Calculations on holes in the valence band of Ca2P2Se6 (space group P2_1/c, #14) with HSE06+SOC yield a Seebeck coefficient α for a doping density of 1e+18/cm³ at 900 K of 774 uV/K, a Seebeck coefficient α for a doping density of 1e+19/cm³ at 900 K of 575 uV/K, a Seebeck coefficient α for a doping density of 1e+20/cm³ at 900 K of 377 uV/K and a Seebeck coefficient α for a doping density of 1e+21/cm³ at 900 K of 177 uV/K.
Calculations on conduction electrons in Zr4O5N2 (space group I4cm, #108) with r2SCAN+SOC yield a Seebeck coefficient α for a doping density of 1e+18/cm³ at 900 K of -616 uV/K, a Seebeck coefficient α for a doping density of 1e+19/cm³ at 900 K of -418 uV/K, a Seebeck coefficient α for a doping density of 1e+20/cm³ at 900 K of -226 uV/K and a Seebeck coefficient α for a doping density of 1e+21/cm³ at 900 K of -71 uV/K.
With r2SCAN+SOC, we obtain for electrons in Cu3VTe3Se (space group R3m) (remark: The undoped crystal's own electrons and holes change the coefficient by 10 μV/K or more up to 10¹⁹ per cm³ at 600 K and up to 10²⁰ at 900 K, and the second set's often at heavier doping and lower temperature too. Those values, of which some even have their sign reversed, hang on the gap, and on giving electrons and holes the same relaxation time. r2SCAN usually makes a gap too narrow. HSE06 gives these bands a gap of 1.03 eV) a Seebeck coefficient α for a doping density of 1e+18/cm³ at 900 K of 256 uV/K, a Seebeck coefficient α for a doping density of 1e+19/cm³ at 900 K of 67 uV/K, a Seebeck coefficient α for a doping density of 1e+20/cm³ at 900 K of -417 uV/K and a Seebeck coefficient α for a doping density of 1e+21/cm³ at 900 K of -256 uV/K.
Calculations on holes in the valence band of alpha-Bi2O5Se (space group Aem2, #39) with r2SCAN+SOC yield a Seebeck coefficient α for a doping density of 1e+18/cm³ at 900 K of 728 uV/K, a Seebeck coefficient α for a doping density of 1e+19/cm³ at 900 K of 530 uV/K, a Seebeck coefficient α for a doping density of 1e+20/cm³ at 900 K of 332 uV/K and a Seebeck coefficient α for a doping density of 1e+21/cm³ at 900 K of 138 uV/K.